Calculated properties

Task: estimate the r2SCAN+U result for CrPO4 (Pnma, no. 62).
Answer: G-modulus 85.2 GPa, Young's modulus E 210 GPa, Poisson ratio 0.23, calculated density 3.86 g cm⁻³, bulk modulus B 126 GPa and universal elastic anisotropy (AU) 0.40

Task: estimate the r2SCAN+rVV10 result for B3N3H3F3 (R-3c).
Answer: G-modulus 7.6 GPa, Young's modulus E 20.0 GPa, Poisson ratio 0.31, calculated density 1.87 g cm⁻³, bulk modulus B 16.2 GPa and universal elastic anisotropy (AU) 1.4

Task: estimate the r²SCAN result for Ti3PbN (Cmcm, no. 63).
Answer: G-modulus 54 GPa and Young's modulus E 142 GPa

Task: estimate the r²SCAN result for In3GaS4 (Pm, no. 6).
Answer: G-modulus 20 GPa and Young's modulus E 48 GPa

Task: estimate the r²SCAN result for BaCu3 (Pmmn, no. 59).
Answer: G-modulus 15.4 GPa, Young's modulus E 42.0 GPa, Poisson ratio 0.36, calculated density 6.40 g cm⁻³, bulk modulus B 50.0 GPa and universal elastic anisotropy (AU) 6.9

Task: estimate the r²SCAN result for Ta2S (Pbcm).
Answer: G-modulus 78 GPa and Young's modulus E 202 GPa

Q: What does r²SCAN give for La2RuRh3Sb4 (P-4m2, no. 115)?
A: The G-modulus is 46.6 GPa, the Young's modulus E is 125 GPa, the Poisson ratio is 0.34, the calculated density is 9.00 g cm⁻³, the bulk modulus B is 126 GPa and the universal elastic anisotropy (AU) is 0.13.

Q: What does r2SCAN+rVV10 give for In3Te4 (P-43m)?
A: The G-modulus is 2.6 GPa, the Young's modulus E is 7.5 GPa, the Poisson ratio is 0.44, the calculated density is 5.51 g cm⁻³, the bulk modulus B is 19.6 GPa and the universal elastic anisotropy (AU) is 0.00.

Task: estimate the r²SCAN result for TiAlSi (Cmcm).
Answer: G-modulus 99 GPa and Young's modulus E 236 GPa

Task: estimate the r²SCAN result for LaMgPdZn2 (Imm2).
Answer: G-modulus 20.0 GPa, Young's modulus E 54.8 GPa, Poisson ratio 0.37, calculated density 6.46 g cm⁻³, bulk modulus B 69.3 GPa and universal elastic anisotropy (AU) 1.4

Q: What does PBEsol give for Cu9Al3Ge (P-43m, no. 215)?
A: The G-modulus is 65 GPa and the Young's modulus E is 170 GPa.

Task: estimate the r²SCAN result for CuGa (Pnma, no. 62).
Answer: G-modulus 45 GPa and Young's modulus E 119 GPa